Y2RhPt5 (space group Pbam) | r²SCAN | abs. cross section per particle volume (small sphere in water, 400–700 nm) 10 μm²/μm³ | abs. cross section per particle volume (small sphere in water, 700–1350 nm) 6.0 μm²/μm³